Calculated properties

crystal & symmetry & theory & remark & net moment per formula unit [μB] \\
\hline
Mg3VO4 & Cmmm & r2SCAN+U & - & 0.00 \\
Ca2FeVO6 & C2/m, no. 12 & r²SCAN & - & 0.00 \\
SrInAlO4 & P4_122, no. 91 & r²SCAN & - & 0.00 \\
LaGdCuO4 & Cmcm, no. 63 & r²SCAN & other calculations of this phase find no net moment & 7.00 \\
TmPt2B & P6_222, no. 180 & r²SCAN & 4f moments left out & 0.00 \\
InSnTe & R-3m & r2SCAN+rVV10 & - & 0.00 \\
KGaO2 & I-42d, no. 122 & r²SCAN & - & 0.00 \\
KFeF4 & Pnma & r2SCAN+U & - & 0.00 \\
Ni20Zn3B6 & Fm-3m, no. 225 & PBE & - & 0.00 \\
LiLa2FeO6 & R-3, no. 148 & PBEsol+U & not the ground state & 3.0 \\
Ca2VTeO6 & C2/m, no. 12 & PBE & another spin order may be lower & 1.0 \\
La2RuCuI & R3m, no. 160 & r²SCAN & - & 0.00 \\